When Cl on O's site next to Ta on Zr's site in monoclinic ZrO2 (P21/c) is calculated with hybrid DFT (HSE06), the complex binding energy for Fermi energy at mid-gap (positive = bound) is -0.24 eV, the complex binding energy for Fermi energy at the conduction band edge (positive = bound) is 0.82 eV and the complex binding energy for neutral defects (positive = bound) is 0.54 eV.
We ran hybrid DFT (HSE06) on the aluminum–nitrogen complex (Al_Ga–N_O) in β-Ga2O3 (remark: Al_Ga–N_O(+5) may not be converged; the host may rearrange around Al_Ga–N_O(+5)) and found that its complex binding energy for (Al_Ga–N_O)[5+] from Al_Ga[0] + N_O[4+] + h⁺ (positive = bound) is 0.23 eV.
When the oxygen–sulfur complex (O_N–S_N) in GaN is calculated with hybrid DFT (HSE06), the complex binding energy for Fermi energy at the valence band edge (positive = bound) is -0.43 eV, the complex binding energy for Fermi energy at mid-gap (positive = bound) is -0.43 eV, the complex binding energy for Fermi energy at the conduction band edge (positive = bound) is -0.24 eV and the complex binding energy for neutral defects (positive = bound) is -0.24 eV.
We ran DFT (r2SCAN) on the gallium–lanthanum complex (Ga_Hf–La_Hf) in HfZrO4 (Pc, no. 7) (an ordered alloy) and found that its complex binding energy for (Ga_Hf–La_Hf)[2−] from Ga_Hf[1−] + La_Hf[1−] (positive = bound) is 0.15 eV.
When W on In's site next to a vacancy of Zn in InGaZnO4 (P2/m) (an ordered alloy) is calculated with hybrid DFT (HSE06), the complex binding energy for Fermi energy at the conduction band edge (positive = bound) is 1.28 eV.
When Hf on Al's site next to interstitial H in θ-Al2O3 (C2/m) is calculated with DFT (r2SCAN), the complex binding energy for (Hf_Al–H_i)[2+] from Hf_Al[1+] + H_i[1+] (positive = bound) is -0.56 eV, the complex binding energy for (Hf_Al–H_i)[0] from Hf_Al[1+] + H_i[1−] (positive = bound) is 1.31 eV, the complex binding energy for (Hf_Al–H_i)[1−] from Hf_Al[0] + H_i[1−] (positive = bound) is 0.79 eV and the complex binding energy for (Hf_Al–H_i)[2−] from Hf_Al[1−] + H_i[1−] (positive = bound) is 0.08 eV.
We ran hybrid DFT (HSE06) on the hafnium–vacancy complex (Hf_La–V_La) in hexagonal La2O3 (remark: the host may rearrange around v_La(-1)) and found that its complex binding energy for (Hf_La–V_La)[0] from Hf_La[1+] + V_La[1−] (positive = bound) is 0.90 eV.
When the silicon–nitrogen complex (Si_Al–N_i) in AlN is calculated with PBE0 (remark: the host may rearrange around Si_Al–N_i(-2)), the complex binding energy for (Si_Al–N_i)[2−] from Si_Al[1+] + N_i[3−] (positive = bound) is 2.01 eV.
When a beryllium divacancy (V_Be–V_Be) in wurtzite BeO (P63mc, no. 186) is calculated with PBE0 (remark: v_Be–v_Be(-3) may not be converged; v_Be–v_Be can rearrange into a lower defect), the complex binding energy for (V_Be–V_Be)[3−] from V_Be[2−] + V_Be[1−] (positive = bound) is -0.42 eV.
We ran hybrid DFT (HSE06) on the gold–fluorine complex (Au_Si–F_i) in Si and found that its complex binding energy for Fermi energy at the valence band edge (positive = bound) is 0.53 eV, its complex binding energy for Fermi energy at mid-gap (positive = bound) is 0.75 eV, its complex binding energy for Fermi energy at the conduction band edge (positive = bound) is 0.42 eV and its complex binding energy for neutral defects (positive = bound) is 1.32 eV.
We ran PBE0 on As on Si's site next to As on Si's site in alpha-quartz SiO2 (P3221) and found that its complex binding energy for (As_Si–As_Si)[2+] from As_Si[1+] + As_Si[1+] (positive = bound) is -1.12 eV.
When B on Ga's site next to N on As's site in zinc-blende GaAs (F-43m) is calculated with hybrid DFT (HSE06) (remark: B_Ga–N_As(-2) has rearranged away from the named sites), the complex binding energy for Fermi energy at the conduction band edge (positive = bound) is 0.46 eV.
We ran hybrid DFT (HSE06) on the beryllium–silicon complex (Be_Ga–Si_Ga) in CuAu-I ordered InGaAs2 (P-4m2, no. 115) (an ordered alloy) (remark: Be_Ga–Si_Ga(0) can rearrange into a lower defect) and found that its complex binding energy for Fermi energy at the valence band edge (positive = bound) is 0.25 eV, its complex binding energy for Fermi energy at mid-gap (positive = bound) is 0.25 eV, its complex binding energy for Fermi energy at the conduction band edge (positive = bound) is 0.25 eV and its complex binding energy for neutral defects (positive = bound) is 0.88 eV.
When the aluminum–magnesium complex (Al_Hf–Mg_Hf) in polar orthorhombic HfO2 (Pca21, no. 29) is calculated with DFT (r2SCAN), the complex binding energy for (Al_Hf–Mg_Hf)[3−] from Al_Hf[1−] + Mg_Hf[2−] (positive = bound) is -0.11 eV.
We ran hybrid DFT (HSE06) on the fluorine–nitrogen complex (F_O–N_O) in Si2N2O (Cmc21, no. 36) and found that its complex binding energy for (F_O–N_O)[1+] from F_O[1+] + N_O[0] (positive = bound) is 0.02 eV and its complex binding energy for (F_O–N_O)[0] from F_O[1+] + N_O[1−] (positive = bound) is 0.69 eV.
When the fluorine–antimony complex (F_O–Sb_Ge) in argutite (GeO2) is calculated with hybrid DFT (HSE06), the complex binding energy for Fermi energy at the valence band edge (positive = bound) is -0.77 eV, the complex binding energy for Fermi energy at mid-gap (positive = bound) is -0.77 eV, the complex binding energy for Fermi energy at the conduction band edge (positive = bound) is 0.07 eV and the complex binding energy for neutral defects (positive = bound) is 0.07 eV.
We ran hybrid DFT (HSE06) on the gallium–vacancy complex (Ga_Sn–V_O) in rutile SnO2 (P42/mnm, no. 136) and found that its complex binding energy for Fermi energy at the valence band edge (positive = bound) is 0.54 eV, its complex binding energy for Fermi energy at mid-gap (positive = bound) is 1.49 eV, its complex binding energy for Fermi energy at the conduction band edge (positive = bound) is 0.69 eV and its complex binding energy for neutral defects (positive = bound) is 2.84 eV.
We ran DFT (r2SCAN) on the arsenic–nitrogen complex (As_Ge–N_Ge) in Ge and found that its complex binding energy for (As_Ge–N_Ge)[0] from As_Ge[1+] + N_Ge[1−] (positive = bound) is 1.14 eV.
When the phosphorus–fluorine complex (P_Si–F_i) in zinc-blende SiGe (an ordered alloy) is calculated with hybrid DFT (HSE06) (remark: P_Si(+1) can rearrange into a lower defect; F_i can rearrange into a lower defect), the complex binding energy for (P_Si–F_i)[0] from P_Si[1+] + F_i[1−] (positive = bound) is 0.33 eV.
When the nitrogen–sulfur complex (N_P–S_P) in GaP is calculated with hybrid DFT (HSE06), the complex binding energy for Fermi energy at the valence band edge (positive = bound) is 0.02 eV, the complex binding energy for Fermi energy at mid-gap (positive = bound) is 0.02 eV and the complex binding energy for neutral defects (positive = bound) is 0.29 eV.
We ran DFT (r2SCAN) on the magnesium–nitrogen complex (Mg_B–N_B) in h-BN (remark: Mg_B–N_B(-2) has rearranged away from the named sites; some electrons of Mg_B–N_B(-2) may be the host's own; the host may rearrange around Mg_B–N_B(-2); the host may rearrange around N_B(-1)) and found that its complex binding energy for (Mg_B–N_B)[2−] from Mg_B[1−] + N_B[1−] (positive = bound) is 0.68 eV.
We ran hybrid DFT (HSE06) on a tellurium–zinc divacancy (V_Te–V_Zn) in ZnTe (remark: v_Te can rearrange into a lower defect) and found that its complex binding energy for Fermi energy at the valence band edge (positive = bound) is 1.04 eV, its complex binding energy for Fermi energy at mid-gap (positive = bound) is 1.68 eV, its complex binding energy for Fermi energy at the conduction band edge (positive = bound) is 0.74 eV and its complex binding energy for neutral defects (positive = bound) is 3.17 eV.
When Ti on Hf's site next to a vacancy of O in HfSiO4 (I41/amd) is calculated with hybrid DFT (HSE06) (remark: some electrons of Ti_Hf–v_O(-3) may be the host's own), the complex binding energy for (Ti_Hf–V_O)[3−] from Ti_Hf[1−] + V_O[2−] (positive = bound) is 0.29 eV.
When the silver–vacancy complex (Ag_Zn–V_S) in zinc-blende ZnS is calculated with hybrid DFT (HSE06), the complex binding energy for Fermi energy at the valence band edge (positive = bound) is 0.68 eV, the complex binding energy for Fermi energy at mid-gap (positive = bound) is 1.45 eV, the complex binding energy for Fermi energy at the conduction band edge (positive = bound) is 0.94 eV and the complex binding energy for neutral defects (positive = bound) is 1.86 eV.
When the silicon–silicon complex (Si_N–Si_N) in beta-Si3N4 is calculated with hybrid DFT (HSE06), the complex binding energy for Fermi energy at the valence band edge (positive = bound) is -0.69 eV, the complex binding energy for Fermi energy at mid-gap (positive = bound) is 3.14 eV and the complex binding energy for neutral defects (positive = bound) is 4.71 eV.
We ran hybrid DFT (HSE06) on Be on Al's site next to C on As's site in zinc-blende AlAs (F-43m) and found that its complex binding energy for (Be_Al–C_As)[1−] from Be_Al[1−] + C_As[1−] + h⁺ (positive = bound) is -0.35 eV and its complex binding energy for (Be_Al–C_As)[2−] from Be_Al[1−] + C_As[1−] (positive = bound) is -0.79 eV.